First-principles data

Cs<sub>4</sub>AuIBr<sub>2</sub> (space group P2/m) | r²SCAN+rVV10 | unit cell volume (8 atoms) 393.7 Å³
YBr (space group P-3m1) | rVV10 | unit cell volume 122.8 Å³ | number of formula units Z 2
LuFe<sub>2</sub>Si<sub>2</sub> (space group I4/mmm) | WC | unit cell volume (10 atoms) 141.1 Å³ | volume per atom 14.11 Å³
LiScI<sub>4</sub> (space group C2/m) | HSE06+D3 | conventional cell volume (Z = 2) 422.8 Å³ | volume per atom 35.23 Å³
InAlTe2 (space group Cm) | rVV10 | volume of the conventional unit cell 524.0 Å³ | number of formula units Z 4
Cs<sub>2</sub>PdIClBr<sub>2</sub> (space group Pm) | PBEsol | unit-cell volume 285.7 Å³ | number of atoms in the cell 7
Ba<sub>2</sub>CaPbTe<sub>4</sub> (space group P2/m) | r²SCAN | conventional cell volume 309.9 Å³ | number of formula units Z 1
hexagonal Na<sub>3</sub>P | PET-OMat-S (machine-learned potential) | cell volume 189.1 Å³ | number of atoms in the cell 8
RbAuH<sub>2</sub>I<sub>4</sub> (space group I222) | LDA | cell volume V 483.7 Å³ | number of atoms in the cell 16 | volume per atom 30.23 Å³
PtCu3 (space group I4/mmm) | PET-OMAD-S (machine-learned potential) | volume of the conventional unit cell 197.2 Å³ | number of formula units Z 4 | volume per atom 12.32 Å³
Cd5Mg2S6Se (space group R3m) | PBEsol | cell volume (hexagonal axes, Z = 3) 1034 Å³
LaRhSi<sub>3</sub> (space group I4mm) | r²SCAN | cell volume (Z = 2) 180.1 Å³
SrZnGe (space group P-6m2) | HSE06 | cell volume V 75.39 Å³ | number of formula units Z 1
Mg<sub>3</sub>RuO<sub>5</sub> (space group Imma) | r²SCAN | conventional cell volume (144 atoms) 1519 Å³ | volume per atom 10.55 Å³
Mg<sub>3</sub>BiI<sub>3</sub> (space group Pm) | PET-OMat-S (machine-learned potential) | cell volume V 296.8 Å³ | number of formula units Z 1 | volume per atom 42.40 Å³
Au<sub>4</sub>Cu<sub>5</sub>Zn (space group C2/m) | PBEsol | cell volume 278.1 Å³ | number of atoms in the cell 20
NH4At (space group Imm2) | PET-MAD-S 1.6 (machine-learned potential) | unit-cell volume 214.7 Å³ | number of formula units Z 2
Cd<sub>5</sub>S<sub>3</sub>SeTe (space group Imm2) | PBEsol | volume of the unit cell 542.0 Å³ | number of formula units Z 2
Sr2RhPd3Sb4 (space group P-4m2) | r²SCAN | conventional cell volume (Z = 1) 232.3 Å³
GeV<sub>2</sub>C<sub>2</sub>Sn (space group P3m1) | PET-OMat-S (machine-learned potential) | unit cell volume 94.38 Å³ | number of formula units Z 1
ThPtGe (space group P6<sub>3</sub>mc) | PBE | cell volume V 131.9 Å³ | number of atoms in the cell 6 | volume per atom 21.98 Å³
MoW<sub>3</sub> (space group Immm) | r²SCAN | unit cell volume 126.8 Å³ | number of formula units Z 2
Cs<sub>2</sub>KSnOF<sub>5</sub> (space group I4mm) | PBEsol | conventional cell volume 388.5 Å³ | number of atoms in the cell 20
Cu<sub>4</sub>NiSn (space group C2) | HSE12s | unit cell volume (12 atoms) 159.7 Å³
RuPt (space group Pm-3m) | PET-OMAD-S (machine-learned potential) | unit cell volume (Z = 1) 29.06 Å³
SrZrN<sub>2</sub> (space group R-3m) | HSE03 | volume of the conventional unit cell (hexagonal axes, Z = 3) 173.3 Å³
SrAu<sub>5</sub> (space group P6/mmm) | RPBE | volume of the conventional unit cell 137.4 Å³ | number of atoms in the cell 6
Pd<sub>2</sub>InAl (space group Fm-3m) | PBEsol | conventional cell volume 250.7 Å³ | number of formula units Z 4 | volume per atom 15.67 Å³
YScSi (space group P4/nmm) | MACE-MPA-0 (machine-learned potential) | unit-cell volume 136.4 Å³ | number of atoms in the cell 6 | volume per atom 22.73 Å³
NbAs (space group I4<sub>1</sub>md) | PBEsol | unit cell volume (Z = 4) 137.2 Å³
NiIrAs<sub>2</sub>Se<sub>2</sub> (space group Pc) | r²SCAN | unit cell volume 209.5 Å³ | number of atoms in the cell 12
RbAlF<sub>4</sub> (space group P4/mbm) | PET-OMat-S+D3(BJ) (machine-learned potential) | volume of the conventional unit cell (12 atoms) 169.0 Å³